At the r2SCAN+U level, monoclinic Mn₅O₈V (space group C2/m, no. 12) shows an electron band mass of 7.10 m₀.
At the r2SCAN+rVV10 level, monoclinic Cl₁₂Li₂Sr₅ (space group C2/m, no. 12) shows an electron band mass of 0.48 m₀.
At the DFT (r2SCAN) level, TlPt2S3 (space group P-3m1) shows an electron band mass of 0.47 m₀.
At the r2SCAN+rVV10 level, C3H8N2S2 (space group P21/c) shows an electron band mass of 1.60 m₀.
According to r2SCAN+U, tetragonal CoFeMnO₄ (space group P4₁22, no. 91) has an electron band mass of 1.40 m₀.
At the DFT (r2SCAN) level, monoclinic AuLiS₂Sr (space group P2/c, no. 13) shows an electron band mass of 0.48 m₀.
According to r2SCAN+U, Sr4FeSbO8 (space group Cmmm) has an electron band mass of 29.00 m₀.
According to DFT (r2SCAN), rhombohedral NNaOTh (space group R3̄m, no. 166) has an electron band mass of 0.53 m₀.
At the DFT (PBEsol) level, tetragonal BGa₄P₅ (space group I4̄m2, no. 119) shows an electron band mass of 0.32 m₀.
According to r2SCAN+rVV10, C18H32MnN2O8P2 (space group P-1) has an electron band mass of 7.80 m₀.
According to DFT (r2SCAN), rhombohedral As₂BaGa₂O₇ (space group R32, no. 155) has an electron band mass of 1.90 m₀.
At the DFT (r2SCAN) level, orthorhombic N₈Si₆Sr (space group Imm2, no. 44) shows an electron band mass of 1.40 m₀.
According to r2SCAN+rVV10, rhombohedral Cl₆Na₂Os (space group R3̄, no. 148) has an electron band mass of 16.00 m₀.
At the r2SCAN+rVV10 level, rhombohedral La₃NpRb₄Se₈ (space group R3̄m, no. 166) shows an electron band mass of 0.67 m₀.
At the r2SCAN+D3(BJ)-ATM level, triclinic Br₄Cl₂InLi₂Rb (space group P1̄, no. 2) shows an electron band mass of 0.79 m₀.
At the r2SCAN+rVV10 level, tetragonal Ba₂O₆PbZr (space group I4/m, no. 87) shows an electron band mass of 0.38 m₀.
At the HISS level, monoclinic B₂Ba₂MnO₆ (space group C2/m, no. 12) (remark: not the ground state) shows an electron band mass of 0.87 m₀.
At the hybrid DFT (HSE06) level, Hg8Te3Se5 (space group Cm) shows an electron band mass of 0.08 m₀.
According to HLE17, monoclinic Cs₂S₄SrZn₂ (space group C2/m, no. 12) has an electron band mass of 0.39 m₀.
At the vdW-DF-C09 level, Sn3SiO8 (space group C2) shows an electron band mass of 0.75 m₀.
According to r2SCAN+rVV10, monoclinic BiK₂LaTe₄ (space group P2/m, no. 10) has an electron band mass of 0.31 m₀.
According to BLYP, triclinic AsAuO₄Pb (space group P1̄, no. 2) has an electron band mass of 0.64 m₀.
At the DFT (PBEsol) level, tetragonal AuBrRb₂ (space group P4/mmm, no. 123) (remark: doubtful) shows an electron band mass of 0.38 m₀.
According to DFT (LDA), rhombohedral BaO₈Pb₂Ta₂ (space group R3m, no. 160) has an electron band mass of 0.93 m₀.
At the DFT (PBEsol) level, CuAu-ordered Ga₀.₅Al₀.₅N (at 4 GPa) shows an electron band mass of 0.27 m₀.
According to DFT (r2SCAN), Ag2AsS2 (space group Pc) has an electron band mass of 0.55 m₀.
At the AM05 level, Zn3MoO6 (space group R3) shows an electron band mass of 0.77 m₀.
At the r2SCAN+rVV10 level, cubic ordered Ga₀.₇₅Al₀.₂₅Sb (space group P4̄3m, no. 215) shows an electron band mass of 0.15 m₀.
According to r2SCAN+rVV10, monoclinic Cs₃K₂P₄ (space group C2/m, no. 12) has an electron band mass of 0.97 m₀.
According to DFT (PBEsol), orthorhombic AuBr₂Cs₂IRb₂ (space group Cmmm, no. 65) (remark: doubtful) has an electron band mass of 0.61 m₀.
According to r2SCAN+rVV10, monoclinic LaNd₂Te₆Tl₃ (space group C2/m, no. 12) has an electron band mass of 0.64 m₀.
At the DFT (r2SCAN) level, monoclinic Cl₂K₂N₄O₈Pt (space group P2₁/c, no. 14) shows an electron band mass of 2.40 m₀.